Simulation summary

r2SCAN predicts that CaSnO2S in P4mm has a mean on site force constant (Ca) of 118 N/m, a mean on site force constant (Sn) of 356 N/m, a mean on site force constant (O) of 195 N/m and a mean on site force constant (S) of 118 N/m.
r2SCAN predicts that ZrTa2N in P4/nmm has a mean on site force constant (Zr) of 202 N/m, a mean on site force constant (Ta) of 213 N/m and a mean on site force constant (N) of 193 N/m.
r2SCAN+rVV10 gives NaAcPo2 in R-3m a mean on site force constant (Na) of 19 N/m, a mean on site force constant (Ac) of 87 N/m and a mean on site force constant (Po) of 59 N/m.
r2SCAN predicts that NaCl-type InAs has a mean on site force constant (In) of 63 N/m and a mean on site force constant (As) of 60 N/m.
r2SCAN predicts that In2BP3O12 in P63/m has a mean on site force constant (In) of 284 N/m, a mean on site force constant (B) of 673 N/m, a mean on site force constant (P) of 1032 N/m and a mean on site force constant (O) of 390 N/m.
r2SCAN+rVV10 gives Ba2InTiS5 in Cmc21 a mean on site force constant (Ba) of 80 N/m, a mean on site force constant (In) of 173 N/m, a mean on site force constant (Ti) of 127 N/m and a mean on site force constant (S) of 105 N/m.
r2SCAN predicts that CdAlIO6 in P-31c has a mean on site force constant (Cd) of 115 N/m, a mean on site force constant (Al) of 324 N/m, a mean on site force constant (I) of 927 N/m and a mean on site force constant (O) of 261 N/m.
r2SCAN predicts that SrYAgSe2S in Cmcm has a mean on site force constant (Ag) of 71 N/m, a mean on site force constant (Sr) of 50 N/m, a mean on site force constant (Y) of 105 N/m, a mean on site force constant (Se) of 88 N/m and a mean on site force constant (S) of 104 N/m.
r2SCAN gives CaY4S7 in Cm a mean on site force constant (Ca) of 100 N/m, a mean on site force constant (Y) of 128 N/m and a mean on site force constant (S) of 106 N/m.
r2SCAN predicts that BaH2 in Pnma has a mean on site force constant (Ba) of 83 N/m and a mean on site force constant (H) of 31 N/m.
r2SCAN predicts that Pr2Te4O11 in C2/c has a mean on site force constant (Pr) of 207 N/m, a mean on site force constant (Te) of 474 N/m and a mean on site force constant (O) of 199 N/m.
r2SCAN gives InGa2CrS6 in C2/c a mean on site force constant (In) of 125 N/m, a mean on site force constant (Ga) of 178 N/m, a mean on site force constant (Cr) of 168 N/m and a mean on site force constant (S) of 145 N/m.